Calculated properties

At the DFT-PBEsol level, IrPd3 (Pm-3m) shows a cell volume V (4 atoms) of 57.34 Å³ and a volume per atom of 14.33 Å³.

According to hybrid DFT (HSE06), Pd2TaW (P4mm) has a cell volume V (4 atoms) of 63.14 Å³.

At the WC level, Ag2ZnSnS4 (Ama2) shows a cell volume V (32 atoms) of 729.6 Å³.

At the SevenNet-0 (machine-learned potential) level, FGaMoO4 (P4/nmm) shows a cell volume V (14 atoms) of 194.4 Å³.